DFT results

When trigonal IrBr3 (space group P-31m) is calculated with r²SCAN+rVV10 shifted to the HSE06 gap, the no(589 nm) is 2.56 and the refractive index n in the crystallographic c direction at λ = 589 nm is 2.31.

We ran r²SCAN+rVV10 with HSE06 band edges on the point defect v(H) in orthorhombic C6H7N3O3 (space group P212121) (Wyckoff position 4a (0.05, 0.38, 0.37)) and found that its ZPL position for hole capture by a center of charge -1 is 2.99 eV, its lattice relaxation energy for hole capture by the -1 charge state is 1.13 eV, its average phonon energy for hole capture in charge state -1 is 62 meV, its crossing-point barrier for nonradiative multiphonon hole capture by the center in charge state -1 is 0.77 eV, its PL peak position for radiative hole capture by the -1 charge state is 1.87 eV and its free-to-bound emission linewidth at 300 K (hole capture in charge state -1) is 0.68 eV.

When α-MgH2 (at a pressure of 1.5 GPa) is calculated with DFT (r2SCAN) (remark: doubtful), the mean linear expansion coefficient α at 300 K is 4.918 ppm/°C, the in-plane (⊥ c) coefficient of linear thermal expansion at 300 K is 4.367 ppm/°C, the linear thermal expansivity along c at 300 K is 6.020 ppm/°C and the average Grüneisen parameter at 300 K is 0.445.

We ran DFT (r2SCAN) on the (102) surface of HgAl2SnAs4 (space group I-42m) and found that its surface ionization potential is 5.34 eV.

We ran DFT (r2SCAN) on tetragonal ordered Ta0.8Nb0.2Mn (space group P4/mmm) and found that its average imaginary part of the interband relative permittivity (800–2500 nm) is 11.

When Li8N2Te (space group I41md) is calculated with DFT (r2SCAN), the B/G is 1.27, the vl is 6.20 km s⁻¹, the shear sound velocity is 3.84 km s⁻¹, the mean sound velocity vm is 4.24 km s⁻¹, the θ_Debye is 553 K and the minimum lattice thermal conductivity is 1.5 W/(m K).

When tetragonal ScZrRuCo (space group P4mm) (under biaxial strain of -2.4% in the (100) plane) is calculated with hybrid DFT (HSE06), the lowest q = 0 optical phonon frequency ν_opt (minus sign if imaginary) is 129.2 cm^-1.

When BaPdZrSe3 (space group P21/m) is calculated with r²SCAN+rVV10, the EFG Vzz (Ba) is -5.83 ×10²¹ V/m², the Ba-site field-gradient asymmetry parameter is 0.21, the absolute value of the nuclear quadrupole coupling constant of barium is 33.3 MHz, the position of the highest-frequency peak in the barium NQR spectrum is 16.8 MHz, the EFG Vzz (Zr) is -5.08 ×10²¹ V/m² and the Zr-site field-gradient asymmetry parameter is 0.61.